{"compound": "RuNi2Cu", "space_group": "P-6m2", "method": "r2SCAN", "frequency of the lowest Γ-point optical mode (negative values denote imaginary frequencies) [cm^-1]": 97.32}
{"compound": "non-crystalline Ge–Si–Te (22 at.% Ge, 25 at.% Si and 53 at.% Te)", "method": "r2SCAN+rVV10", "remark": "a learned potential made the glass", "optical relative permittivity ε_opt": 11.5, "static dielectric constant": 16.6}
{"compound": "Cs2AgAuTiS4", "space_group": "C222", "system": "at 2 GPa", "method": "r2SCAN", "frequency of the lowest Γ-point optical mode (negative values denote imaginary frequencies) [cm^-1]": 30.18, "average electronic part of the relative permittivity": 5.219, "zero-frequency electronic refractive index (directional average)": 2.285}
{"compound": "Ti4NbW3Cu4", "space_group": "P-1", "system": "at 10 GPa", "method": "r2SCAN", "distance from Nb to its farthest first-shell neighbor [Å]": 3.134, "(V − V0)/V0 [%]": -4.878}
{"compound": "CaGa2Se4", "space_group": "I422", "system": "Se on Ga's site", "method": "r2SCAN+rVV10 with HSE06 band edges", "remark": "further charges may be stable", "trap level Et − Ev (-1/-3) [eV]": 1.90, "trap depth Ec − Et (-1/-3) [eV]": 0.73}
{"compound": "KCa2BiO5", "space_group": "Immm", "method": "r2SCAN", "remark": "doubtful: two programs disagree under PBEsol", "reciprocal of the direction-averaged inverse hole effective mass [m₀]": 2.259}
{"compound": "LaCoGe3", "space_group": "I4mm", "method": "r2SCAN", "unscreened plasma energy of the conduction electrons [eV]": 3.50, "minimum unscreened plasma energy over polarizations [eV]": 3.42, "lowest plasmon frequency [eV]": 15.71, "opaque-surface solar absorptance α_sol [%]": 44, "visible light transmittance of a 10 nm film [%]": 18, "hyperbolic bandwidth [eV]": 0.00}
{"compound": "Tl2Cu3Se4", "space_group": "Fmmm", "method": "HSE06", "calculated band gap Eg [eV]": 0.00}
{"compound": "InGaAsP", "space_group": "R3m", "method": "r2SCAN+rVV10", "average vibrational frequency of the indium atoms [cm^-1]": 132, "average vibrational frequency of the gallium atoms [cm^-1]": 162, "average vibrational frequency of the arsenic atoms [cm^-1]": 189, "average vibrational frequency of the phosphorus atoms [cm^-1]": 280}
{"compound": "Y5AgAl4", "space_group": "P4/mmm", "method": "r2SCAN", "imaginary dielectric function ε2 (interband only) at 0.5 eV": 34, "imaginary dielectric function ε2 (interband only) at 0.75 eV": 24, "imaginary dielectric function ε2 (interband only) at 1 eV": 28, "imaginary dielectric function ε2 (interband only) at 1.25 eV": 26, "imaginary dielectric function ε2 (interband only) at 1.5 eV": 35, "imaginary dielectric function ε2 (interband only) at 2 eV": 27}
{"compound": "MgSnAsP", "space_group": "Cc", "system": "at 600 K", "method": "r2SCAN+rVV10", "median mean free path Λ of thermal energy carriers [nm]": 89, "median phonon group velocity (heat-carrying modes) [km s⁻¹]": 2.4, "median τph (heat carriers) [ps]": 35}
{"compound": "dimanganese nitride", "space_group": "P6_3/mmc", "method": "WC", "density of states N(E) averaged over approximately EF ± 0.2 eV [states/eV per atom]": 0.854}
{"compound": "Lu4Zr3O12", "space_group": "P1", "system": "F on O's site, site 1a at 0.07 0.6 0.9", "method": "HSE06", "trap level Et − Ev (+1/0) [eV]": 5.05, "trap depth Ec − Et (+1/0) [eV]": 0.91, "trap level Et − Ev (0/-1) [eV]": 5.06, "trap depth Ec − Et (0/-1) [eV]": 0.89}
{"compound": "Sc4GeTe3", "space_group": "Cmmm", "method": "PBEsol+SOC", "phonon cutoff energy [meV]": 30}
{"compound": "Dy2Mn3Co7", "space_group": "P-3m1", "method": "r2SCAN", "remark": "4f moments left out", "largest site-resolved magnetic moment [Bohr magnetons]": 3.86, "saturation magnetic polarisation Js [T]": 1.52, "unsigned degree of spin polarisation at EF [%]": 25, "lowest energy among non-FM spin configurations, referenced to FM [meV per magnetic atom]": 78}
{"compound": "Pt2SnO6", "space_group": "C2/m", "method": "r2SCAN+rVV10", "lattice vibrational free energy at 50 K [meV/atom]": 76, "lattice vibrational free energy at 100 K [meV/atom]": 75, "lattice vibrational free energy at 200 K [meV/atom]": 67, "lattice vibrational free energy at 298 K [meV/atom]": 53, "lattice vibrational free energy at 600 K [meV/atom]": -24, "lattice vibrational free energy at 1000 K [meV/atom]": -179}